Simulation summary

With r2SCAN meta-GGA, we obtain for Zn4SeS3 (R3m, rhombohedral) a cell volume (hexagonal axes) of 487.9 Å³, a number of formula units Z of 3 and a volume per atom of 20.33 Å³.
With DFT (PBEsol), we obtain for Ca3Ta2O8 (R-3m, rhombohedral) a cell volume (hexagonal axes, Z = 3) of 557.6 Å³.
With DFT (PBE), we obtain for MnP-type NiGe a cell volume (8 atoms) of 109.7 Å³.
With HSE06 hybrid DFT, we obtain for Cu2Sn3 (P-3m1, trigonal) a cell volume (Z = 1) of 106.8 Å³ and a volume per atom of 21.35 Å³.
Calculations on InGa2AlO6 (R3, rhombohedral) with DFT (PBEsol) yield a cell volume (hexagonal axes) of 304.7 Å³ and a number of atoms in the cell of 30.
With r²SCAN+rVV10, we obtain for Fe2AuGaTe4 (I-42m, tetragonal) a cell volume (Z = 2) of 453.6 Å³ and a volume per atom of 28.35 Å³.
With DFT (PBEsol), we obtain for Zr2Co3Si4 (Cmce, orthorhombic) a cell volume of 473.2 Å³ and a number of atoms in the cell of 36.
Calculations on Pd2ZrSn (Fm-3m) with AM05 yield a cell volume (16 atoms) of 279.7 Å³.
Calculations on VTcBr6 (P4_2/m, tetragonal) with r²SCAN+U+rVV10 yield a cell volume (16 atoms) of 477.4 Å³.
Calculations on CrB-type YGe with r2SCAN meta-GGA yield a cell volume (Z = 4) of 181.7 Å³ and a volume per atom of 22.71 Å³.
Calculations on InN (P6_3/mmc, hexagonal) with DFT (PBEsol) yield a cell volume of 51.75 Å³ and a number of formula units Z of 2.
With r2SCAN meta-GGA, we obtain for Tl4TiO4 (P2_1/m, monoclinic) a cell volume (Z = 4) of 808.2 Å³ and a volume per atom of 22.45 Å³.
With BEEF-vdW, we obtain for Y7NiPd2 (Cmc2_1, orthorhombic) a cell volume of 1071 Å³, a number of formula units Z of 4 and a volume per atom of 26.78 Å³.
With r²SCAN+U, we obtain for Na2TlCrO4 (I-42m) a cell volume (Z = 2) of 243.2 Å³.
Calculations on La2NiCoO6 (R-3, rhombohedral) with r²SCAN+U yield a cell volume (hexagonal axes, 30 atoms) of 343.5 Å³.
With MS-B86bl, we obtain for AgZnNbO4 (I-4, tetragonal) a cell volume (14 atoms) of 240.5 Å³ and a volume per atom of 17.18 Å³.
Calculations on KTaAs2 (P-4m2, tetragonal) with r²SCAN+rVV10 yield a cell volume of 127.4 Å³ and a number of atoms in the cell of 4.
With r2SCAN meta-GGA, we obtain for Sr2InRhO6 (Fm-3m, cubic) a cell volume of 524.0 Å³ and a number of formula units Z of 4.
With PET-OMat-S (machine-learned potential), we obtain for Ni5Si (Cmmm, orthorhombic) a cell volume of 128.5 Å³, a number of formula units Z of 2 and a volume per atom of 10.71 Å³.
Calculations on Li5In2Al2 (P-3m1, trigonal) with r2SCAN meta-GGA yield a cell volume of 156.7 Å³ and a number of atoms in the cell of 9.
With r2SCAN meta-GGA, we obtain for CaLuRu2B4 (Pmn2_1, orthorhombic) a cell volume of 193.3 Å³, a number of atoms in the cell of 16 and a volume per atom of 12.08 Å³.
With DFT (PBEsol), we obtain for TaRh2Al (Fm-3m, cubic) a cell volume of 235.2 Å³ and a number of atoms in the cell of 16.
With r²SCAN+D4, we obtain for RhGeTe4 (C2/m, monoclinic) a cell volume (Z = 2) of 307.4 Å³.
Calculations on Rb2ZrF6 (P-3m1, trigonal) with DFT (PBEsol) yield a cell volume (9 atoms) of 155.4 Å³.